[DFT (PBEsol)] hexagonal Li3Ru intermetallic (P63/mmc): density of electronic states g(E) within roughly 0.2 eV on either side of the Fermi level = 0.904 states/eV per atom, spin polarization ratio near the Fermi energy = -34.61 %, largest local magnetic moment (spin contribution) = 0.619 μB
[HSE06 hybrid DFT] tetragonal cadmium beryllium sulfide (CdBeS2) (I-42d), Be vacancy: ε(0/+2) − E_v = 0.79 eV, E_c − ε(0/+2) = 2.73 eV, ε(−2/0) − E_v = 1.34 eV, E_c − ε(−2/0) = 2.18 eV
[r²SCAN+rVV10 with HSE06 band edges] triclinic P4Pr3Rb3S16 (P-1), Pr self-interstitial, in the growth that favours it most (remark: further charges may be stable): formation energy at the VBM for charge state -3 = 12.47 eV
[r2SCAN meta-GGA] Co4MnSe8 (F-43m): principal EFG component V_zz at the Co site = -0.62 ×10²¹ V/m², EFG asymmetry parameter η at the Co site = 0.00, size of the Co NMR quadrupolar coupling C_Q = 6.25 MHz, Co NQR frequency ν_NQR (highest line) = 1.34 MHz, principal EFG component V_zz at the Mn site = 0.00 ×10²¹ V/m²